Calculated properties

## Sc2TiPt6Al3 (space group I4/mmm)
r²SCAN results
net magnetic moment per f.u.: 0.00 Bohr magnetons

## PdFe8Pt (space group Cmmm)
HLE17 results
remark: another spin order may be lower
net magnetic moment per f.u.: 22.53 Bohr magnetons

## rock-salt AgF (space group Fm-3m)
r²SCAN results
net magnetic moment per f.u.: 0.00 Bohr magnetons

## TaRu (space group P2/m)
revTPSS results
net magnetic moment per f.u.: 0.00 Bohr magnetons